Compound, Symmetry, System, Method, Remark, Result
CaCu2Si2, "I4/mmm, tetragonal", -, r2SCAN with spin–orbit coupling, "The undoped crystal's own electrons and holes change the coefficient by 10 μV/K or more up to 10²¹ per cm³ at 300 K, up to 10²¹ at 600 K and up to 10²¹ at 900 K, and the second set's often at heavier doping and lower temperature too. Those values hang on the overlap, and on giving electrons and holes the same relaxation time. r2SCAN can close a real gap", "Seebeck coefficient S (undoped, DOS scattering, 300 K) -1 uV/K; Seebeck coefficient S (undoped, DOS scattering, 600 K) -2 uV/K; Seebeck coefficient S (undoped, DOS scattering, 900 K) -4 uV/K"
NaSrTaSiO6, "F-43m, cubic", -, hybrid DFT (HSE06), -, computed band-gap energy 4.92 eV
ZrWN2, "P-6, hexagonal", -, DFT (PBEsol), -, elastic modulus C33 623.2 GPa; elastic modulus C44 167.7 GPa; Poisson's ratio from the Hill-averaged bulk and shear moduli 0.266; polycrystalline longitudinal sound velocity 6.869 km s⁻¹; aggregate shear-wave velocity VS 3.877 km s⁻¹; θD from the mean sound velocity 568.5 K
KBS2, "R-3c, rhombohedral", holes in the valence band, r2SCAN with spin–orbit coupling, -, maximum S²σ/τ at room temperature 5.8 ×10¹⁰ W/(m K² s); maximum S²σ/τ at 600 K 10 ×10¹⁰ W/(m K² s); maximum S²σ/τ at 900 K 12 ×10¹⁰ W/(m K² s)
Ti2VPt9, "P4/mmm, tetragonal", -, DFT (r2SCAN), -, magnetic moment at the Ti site 0.06 μ_B; magnetic moment at the V site 1.81 μ_B
AlBN2, P-4m2, at 10 GPa, HSE06+BSE, -, index of refraction n at a wavelength of 589 nm accounting for electron-hole attraction 2.261
La11Ni4In9, Cmmm, -, DFT (r2SCAN), -, elastic stiffness C44 33.7 GPa; elastic stiffness C55 37.8 GPa; elastic stiffness C66 23.1 GPa
CaNi2In, Pmma, -, DFT (r2SCAN), -, computed band-gap energy 0.00 eV